First-principles data

* Sr2Zn2Al (space group Immm): r2SCAN meta-GGA unit-cell volume (10 atoms) 263.5 Å³
* Ta2Ru5Rh (space group Amm2): DFT (PBEsol) unit-cell volume (Z = 2) 229.1 Å³
* TeBiCl (space group P3m1): PBEsol+D3 (remark: doubtful: it relaxed to a cell whose proportions differ from the given one's by over 8%) unit-cell volume 91.12 Å³, number of atoms in the cell 3, volume per atom 30.37 Å³
* rock salt gallium monophosphide: TM unit-cell volume (8 atoms) 129.2 Å³
* B3N2P (space group P3m1): DFT (PBEsol) unit-cell volume (12 atoms) 91.39 Å³
* MgCd2ZnTe4 (space group Cm): PBEsol+D3 unit-cell volume 498.8 Å³, number of formula units Z 2
* CSi3O8 (space group Cmmm): MACE-MPA-0 (machine-learned potential) unit-cell volume 186.5 Å³, number of atoms in the cell 24
* AgTe2 (space group C2/c): r2SCAN meta-GGA unit-cell volume 652.4 Å³, number of atoms in the cell 24, volume per atom 27.18 Å³
* YAgSe2 (space group P3m1): HSE06 hybrid DFT unit-cell volume (Z = 1) 106.0 Å³, volume per atom 26.50 Å³
* GaAlNAs (space group P3m1): MACE-MPA-0 (machine-learned potential) unit-cell volume 66.60 Å³, number of atoms in the cell 4
* C16H12N2O (space group P1): r2SCAN+rVV10 unit-cell volume (62 atoms) 638.6 Å³, volume per atom 10.30 Å³
* Nd2Sn2O7 (space group Fd-3m): r2SCAN meta-GGA unit-cell volume 1197 Å³, number of atoms in the cell 88
* MoCo3 (space group P-6m2): PET-OMat-S (machine-learned potential) unit-cell volume (Z = 1) 48.46 Å³
* Zn3SiS2F6 (space group P-3m1): HSE06+D3 unit-cell volume (12 atoms) 195.0 Å³
* Zn3SSe2 (space group I-4m2): r2SCAN meta-GGA unit-cell volume (12 atoms) 259.6 Å³
* fluorite-type tin(IV) oxide: DFT (PBEsol) unit-cell volume 131.4 Å³, number of formula units Z 4